Cu2AgAu2Ga2 (C2/m) by r²SCAN => energy above the convex hull 73 meV/atom, cohesive energy of the solid 3.38 eV per atom, total DOS at the Fermi energy 0.25 per eV per atom, γ_band 4.20 mJ/(mol K²), ρ_calc 11.99 g/cc, ΔE_f with SOC -0.072 eV per atom
orthorhombic Ti5Ga2P2 (Cmce, #64) by r²SCAN => energy above the convex hull 88 meV/atom, cohesive energy of the solid 4.85 eV per atom, total DOS at the Fermi energy 0.81 per eV per atom, γ_band 17.19 mJ/(mol K²), ρ_calc 5.26 g/cc
Pd2NiAl (Fmmm) by r²SCAN => energy above the convex hull 81 meV/atom, cohesive energy of the solid 4.65 eV per atom, total DOS at the Fermi energy 0.51 per eV per atom, γ_band 4.84 mJ/(mol K²), ρ_calc 9.29 g/cc
tetragonal La2Pd4AlSi3 (P-4m2, #115) by r²SCAN => energy above the convex hull 22 meV/atom, cohesive energy of the solid 5.13 eV per atom, total DOS at the Fermi energy 0.55 per eV per atom, γ_band 13.0 mJ/(mol K²), ρ_calc 7.27 g/cc
cubic Zr3NiAl2N (Fd-3m, #227) by r²SCAN, harmonic, at constant volume => lattice specific heat at 298 K in the harmonic approximation (r2SCAN) 151.2 J/(mol K)
trigonal TiVGeC (P-3m1, #164) by r²SCAN+DMFT at 600 K with a fixed double counting => magnetic-ion character at the poorer band edge in DMFT, set to 0 if gapless or if a wide band determines the gap 0.00 %, electronic heat capacity coefficient by DMFT 3.76 mJ/(mol K²)
tetragonal Hf2Pt9Ge (P4/mmm, #123) by r²SCAN => energy above the convex hull 74 meV/atom, cohesive energy of the solid 6.49 eV per atom, total DOS at the Fermi energy 0.23 per eV per atom, γ_band 6.5 mJ/(mol K²), ρ_calc 19.12 g/cc, ΔE_f with SOC -0.811 eV per atom
orthorhombic Sc3Zn (Imma, #74) by r²SCAN => energy above the convex hull 65 meV/atom, cohesive energy of the solid 3.54 eV per atom, total DOS at the Fermi energy 0.77 per eV per atom, γ_band 7.24 mJ/(mol K²), ρ_calc 3.88 g/cc
tetragonal Cs3CoBr5 (I4/mcm, #140) by harmonic phonons (r²SCAN+U, with PBEsol+U's Born charges) => ω_upper/ω_lower of the lowest-lying phonon gap (r2SCAN+U, 1 if none) 1.8, zero-point vibrational energy (ZPVE) calculated with r2SCAN+U 14.9 meV/atom, vibrational entropy at 298 K (r2SCAN+U) 492.3 J/(mol K), vibrational heat capacity C_v at 298 K from r2SCAN+U harmonic phonons 220.5 J/(mol K)
W2IrPt (P4/mmm) by PET-OMAD-S (machine-learned potential) => S_298.15 144.88 J/(mol K)
hexagonal Zr2NiSi3 (P63/mmc, #194) by PBEsol+DMFT => Sommerfeld coefficient 5.538 mJ/(mol K²)
tetragonal Ir5Ni (P4/mmm, #123), +2% (110) biaxial strain by PBEsol+DMFT => Sommerfeld coefficient 16.608 mJ/(mol K²)
tetragonal Zr8Pd3In (P4/mmm, #123) by r²SCAN => energy above the convex hull 24 meV/atom, cohesive energy of the solid 5.45 eV per atom, total DOS at the Fermi energy 0.73 per eV per atom, γ_band 20.8 mJ/(mol K²), ρ_calc 7.77 g/cc
Ba4Mn3ScO12 (R-3m) by r²SCAN+U => energy above the convex hull 0.0 meV/atom, total DOS at the Fermi energy 0.45 per eV per atom, γ_band 21.4 mJ/(mol K²), ρ_calc 5.94 g/cc
orthorhombic Ba3Ag5 (Cmcm, #63) by r²SCAN => energy above the convex hull 5 meV/atom, cohesive energy of the solid 2.84 eV per atom, total DOS at the Fermi energy 0.45 per eV per atom, γ_band 8.40 mJ/(mol K²), ρ_calc 6.27 g/cc
tetragonal Ti5GaTe2 (I4/mcm, #140) by r²SCAN => energy above the convex hull 20 meV/atom, cohesive energy of the solid 4.45 eV per atom, total DOS at the Fermi energy 0.85 per eV per atom, γ_band 16.00 mJ/(mol K²), ρ_calc 6.69 g/cc, ΔE_f with SOC -0.590 eV per atom
cubic TaRu2In (Fm-3m, #225), [110]–[001] shear strain: +6.75% by PBEsol+DMFT => Sommerfeld coefficient 0.820 mJ/(mol K²)
Y6AlSi2 (Immm) by r²SCAN, harmonic => vib. entropy (298 K, r2SCAN) 309.6 J/(mol K), highest zone-centre mode frequency from r²SCAN, neglecting LO–TO splitting 409 cm⁻¹, softest unstable phonon frequency calculated with the r2SCAN functional (negative, or 0 if there is none) 0 cm⁻¹, lowest zone-centre optical mode frequency calculated with r2SCAN (negative if imaginary) 58 cm⁻¹, ⟨ω_ph⟩ (r2SCAN) 163 cm⁻¹, E_ZPE (r2SCAN) 30.3 meV/atom
CaAu2Zn3 (P6/mmm) by r²SCAN => energy above the convex hull 5 meV/atom, cohesive energy of the solid 2.70 eV per atom, total DOS at the Fermi energy 0.36 per eV per atom, γ_band 5.16 mJ/(mol K²), ρ_calc 9.52 g/cc, ΔE_f with SOC -0.490 eV per atom
tetragonal NbOBr3 (P-421m, #113) by r²SCAN+rVV10 => isochoric molar heat capacity at 50 K 47.5 J/(mol K), isochoric molar heat capacity at 100 K 78.5 J/(mol K), isochoric molar heat capacity at 200 K 103.5 J/(mol K), isochoric molar heat capacity at 298 K 112.5 J/(mol K), isochoric molar heat capacity at 600 K 121.0 J/(mol K), isochoric molar heat capacity at 1000 K 123.0 J/(mol K)
triclinic TaW5Mo3 (P-1, #2) by r²SCAN => energy above the convex hull 17 meV/atom, cohesive energy of the solid 7.24 eV per atom, total DOS at the Fermi energy 0.37 per eV per atom, γ_band 7.83 mJ/(mol K²), ρ_calc 15.99 g/cc, ΔE_f with SOC -0.046 eV per atom
La2AlGe2 (C2/m) by r²SCAN => energy above the convex hull 34 meV/atom, cohesive energy of the solid 4.67 eV per atom, total DOS at the Fermi energy 0.31 per eV per atom, γ_band 3.65 mJ/(mol K²), ρ_calc 5.87 g/cc
hexagonal MgZnGa (P-6m2, #187) by r²SCAN => energy above the convex hull 46 meV/atom, cohesive energy of the solid 2.12 eV per atom, total DOS at the Fermi energy 0.28 per eV per atom, γ_band 1.98 mJ/(mol K²), ρ_calc 5.06 g/cc
cubic Sn(SeO3)2 (Pa-3, #205) by r²SCAN => isochoric molar heat capacity at 50 K 37.8 J/(mol K), isochoric molar heat capacity at 100 K 80.1 J/(mol K), isochoric molar heat capacity at 200 K 134.1 J/(mol K), isochoric molar heat capacity at 298 K 166.5 J/(mol K), isochoric molar heat capacity at 600 K 204.3 J/(mol K), isochoric molar heat capacity at 1000 K 216.9 J/(mol K)
tetragonal Pt2CdZn (P4/mmm, #123) by r²SCAN => isochoric molar heat capacity at 50 K 42.0 J/(mol K), isochoric molar heat capacity at 100 K 75.6 J/(mol K), isochoric molar heat capacity at 200 K 92.4 J/(mol K), isochoric molar heat capacity at 298 K 96.4 J/(mol K), isochoric molar heat capacity at 600 K 98.8 J/(mol K), isochoric molar heat capacity at 1000 K 99.6 J/(mol K)
monoclinic Y6IrS5 (C2/m, #12) by r²SCAN, harmonic => band-edge frequency ratio f_upper/f_lower of the first phononic bandgap calculated with r2SCAN (1 if no gap exists) 1.22, E_ZPE (r2SCAN) 33.2 meV/atom, vib. entropy (298 K, r2SCAN) 382 J/(mol K)
monoclinic HgV2Se4 (C2/m, #12) by r²SCAN+rVV10 => energy above the convex hull 135 meV/atom, cohesive energy of the solid 3.72 eV per atom, total DOS at the Fermi energy 0.31 per eV per atom, γ_band 5.04 mJ/(mol K²), ρ_calc 5.85 g/cc, ΔE_f with SOC -0.649 eV per atom
rhombohedral InZrSeS (R3m, #160) by r²SCAN => energy above the convex hull 80 meV/atom, cohesive energy of the solid 4.60 eV per atom, total DOS at the Fermi energy 0.51 per eV per atom, γ_band 4.80 mJ/(mol K²), ρ_calc 5.33 g/cc
orthorhombic HfZr2Ni4Ge4 (Immm, #71) by r²SCAN => energy above the convex hull 19 meV/atom, cohesive energy of the solid 5.44 eV per atom, total DOS at the Fermi energy 0.32 per eV per atom, γ_band 8.2 mJ/(mol K²), ρ_calc 8.99 g/cc, ΔE_f with SOC -0.721 eV per atom
monoclinic Ca2Ni2Zn3 (C2/m, #12) by r²SCAN => energy above the convex hull 0.0 meV/atom, cohesive energy of the solid 2.83 eV per atom, total DOS at the Fermi energy 0.51 per eV per atom, γ_band 8.40 mJ/(mol K²), ρ_calc 5.19 g/cc
tetragonal Co4Ni4N (I4/mmm, #139), 1/1 superlattice by PBEsol+DMFT => Sommerfeld coefficient 146.70 mJ/(mol K²)
CaB2C16 (Cmmm) by r²SCAN, quasi-harmonic to first order, at constant pressure, with the electrons' part, if any => r2SCAN isobaric heat capacity at 300 K 182 J/(mol K)